Calculated properties

Compound, Symmetry, System, Method, Remark, Result
AlGaLa, "P6_3/mmc, #194", -, DFT-PBEsol, -, minimum optical phonon frequency ω_min at the Γ point (imaginary modes negative) 45.53 cm⁻¹; ab-plane electron-phonon resistivity at 300 K 33.86 μΩ cm; c-axis ρe-ph at 300 K 75.33 μΩ cm; dimensionless electron–phonon coupling λel-ph 0.489; mean free path of electrons at 300 K 4.536 nm
AlCo2Ir, "P4/mmm, #123", -, MACE-MPA-0 (machine-learned potential), doubtful: it relaxed to a cell whose proportions differ from the given one's by over 8%, minimum optical phonon frequency ω_min at the Γ point (imaginary modes negative) 123.0 cm⁻¹
GaVO3, "R-3, #148", constrained to the VAlO3 lattice, DFT-r2SCAN, -, minimum optical phonon frequency ω_min at the Γ point (imaginary modes negative) 191.8 cm⁻¹
In7PAs4Sb2, "R3m, #160", -, BEEF-vdW, -, minimum optical phonon frequency ω_min at the Γ point (imaginary modes negative) 20.33 cm⁻¹
RhRuReGe, "F-43m, #216", -, HSE12, -, minimum optical phonon frequency ω_min at the Γ point (imaginary modes negative) -242.2 cm⁻¹
Hf4N2AsTe, "P-6m2, #187", -, SevenNet-l3i5 (machine-learned potential), -, minimum optical phonon frequency ω_min at the Γ point (imaginary modes negative) 43.05 cm⁻¹
double perovskite Sr2AlTaO6, Fm-3m, +2.4% uniaxial strain along [001], DFT (LDA), -, minimum optical phonon frequency ω_min at the Γ point (imaginary modes negative) -89.60 cm⁻¹
Zn4BeS5, "I-4m2, #119", (001) in-plane biaxial strain of +2.4%, DFT-HSE06, -, minimum optical phonon frequency ω_min at the Γ point (imaginary modes negative) 73.99 cm⁻¹
LaLuCu2O2Te2, P4mm, on the lattice of LaLuCu2O2Se2, DFT-HSE06, -, minimum optical phonon frequency ω_min at the Γ point (imaginary modes negative) 67.80 cm⁻¹
PbSi5C6, P-4m2, -, DFT-r2SCAN, -, minimum optical phonon frequency ω_min at the Γ point (imaginary modes negative) 97.77 cm⁻¹; average κL at 300 K 131.1 W/m·K; lattice thermal conductivity perpendicular to the c axis at 300 K 180.4 W/m·K; orientation-averaged phonon thermal conductivity at 300 K for isotopically pure material 143.3 W/m·K
InYSe2, "R3m, #160", -, DFT-r2SCAN, -, minimum optical phonon frequency ω_min at the Γ point (imaginary modes negative) 39.80 cm⁻¹
ordered Al3Mo0.5W0.5Co2, "I4/mmm, #139", -, DFT-PBEsol, -, minimum optical phonon frequency ω_min at the Γ point (imaginary modes negative) 109.7 cm⁻¹
ordered Mg0.25Zn0.75Se, "P-43m, #215", -, DFT-PBEsol, doubtful: two programs disagree under PBEsol, minimum optical phonon frequency ω_min at the Γ point (imaginary modes negative) 67.88 cm⁻¹
SnIn4Se7, P-3m1, -, r²SCAN+rVV10, -, minimum optical phonon frequency ω_min at the Γ point (imaginary modes negative) -61.98 cm⁻¹
Co2Sr3O6, "I4/mmm, #139", -, DFT-PBEsol, -, minimum optical phonon frequency ω_min at the Γ point (imaginary modes negative) 93.40 cm⁻¹
AgY2Cd, "P4/mmm, #123", -, HISS, -, minimum optical phonon frequency ω_min at the Γ point (imaginary modes negative) 71.65 cm⁻¹